First-principles data

formula	symmetry	case	method	result	measured
BaMgPd2In2	P-3m1	-	r2SCAN	min. optical phonon freq. at Γ (imag. as negative) 50.31 cm-1	-
Nb10Sn7	P-31m	-	r2SCAN	Fermi-level DOS including spin-orbit effects 0.67 per eV per atom	-
Sr2LaIrO6	#148	-	r2SCAN	Sr root mean square displacement (1D RMSD) at 298 K 0.102 angstrom; La root mean square displacement (1D RMSD) at 298 K 0.074 angstrom; Ir root mean square displacement (1D RMSD) at 298 K 0.060 angstrom; O root mean square displacement (1D RMSD) at 298 K 0.105 angstrom	-
CaSi2	I41/amd	-	r2SCAN	wavelength of the dip in R(λ) 500 nm; reflectivity at the dip 38 %	-
Y2ScN3	#164	(10-10) surface plane, outermost layer YN, subsurface ScN	r2SCAN	computed band gap at the surface 0.15 eV	-
C2/m CoGe(001) on P-4m2 AlInP2(001) [zincblende (100)]	-	-	r2SCAN+rVV10	smallest cross-interface atomic separation 2.23 angstrom	-
Ti2Pd3Cu2	C2/m	-	r2SCAN	reflectance at 450 nm 52 %; reflectance at 550 nm 55 %; reflectance at 633 nm 54 %; reflectance at 650 nm 54 %	-
CeNi	#63	ε = +1% along [010], all other strain components zero	PBEsol	computed bandgap energy 0.00 eV	unstrained CeNi (Cmcm): band gap 0 eV (a metal, no gap)